Simulation summary

With optB86b-vdW, we obtain for cubic ScPdAg4 [#216] a unit cell volume of 430.1 Å³ and a number of atoms in the cell of 24.

Calculations on cubic TiPd2Hg [#225] with DFT-PBEsol yield a unit cell volume of 256.4 Å³ and a number of atoms in the cell of 16.

Calculations on trigonal ZrTi2Se6 [#164] with DFT (LDA) yield a unit cell volume of 191.0 Å³ and a number of atoms in the cell of 9.

With DFT-PBEsol, we obtain for ScGe2TaO6 [Pmm2] a unit cell volume (10 atoms) of 132.4 Å³.

Calculations on monoclinic BaH4O2BrCl [#8] with MACE-MPA-0 (machine-learned potential) yield a unit cell volume (18 atoms) of 411.1 Å³ and a volume per atom of 22.84 Å³.

With DFT-PBEsol, we obtain for Ba2Ti2Se3Te3 [P-6m2] a unit cell volume (10 atoms) of 287.3 Å³ and a volume per atom of 28.73 Å³.

With AM05, we obtain for cubic Au3Cd [#221] a unit cell volume of 69.96 Å³ and a number of atoms in the cell of 4.

Calculations on orthorhombic Sc3TaO7 [#20] with PET-OMAD-S (machine-learned potential) yield a unit cell volume of 506.8 Å³ and a number of atoms in the cell of 44.

With rev-vdW-DF2, we obtain for Heusler Ru2MnGa [Fm-3m] (remark: not the ground state) a unit cell volume (16 atoms) of 210.7 Å³.

With DFT-r2SCAN, we obtain for Y2Pt4CuGe3 [P-4m2] a unit cell volume of 180.9 Å³ and a number of formula units Z of 1.

Calculations on tetragonal Hf2ZrAl [#123] with DFT-PBEsol yield a unit cell volume of 79.48 Å³ and a number of formula units Z of 1.

With DFT-r2SCAN, we obtain for β-cobalt pyroarsenate a unit cell volume (Z = 2) of 261.9 Å³ and a volume per atom of 11.90 Å³.

With DFT-r2SCAN, we obtain for tetragonal CaYIn2 [#123] a unit cell volume of 108.9 Å³, a number of formula units Z of 1 and a volume per atom of 27.23 Å³.

Calculations on GeCO4 [P4/nbm] with MACE-MPA-0 (machine-learned potential) yield a unit cell volume (Z = 2) of 97.86 Å³.

Calculations on cubic WCo12 [#204] with DFT-PBEsol yield a unit cell volume of 289.9 Å³ and a number of atoms in the cell of 26.

Calculations on tetragonal Y2Cu3As4 [#129] with r2SCAN+rVV10 yield a unit cell volume (Z = 2) of 320.6 Å³.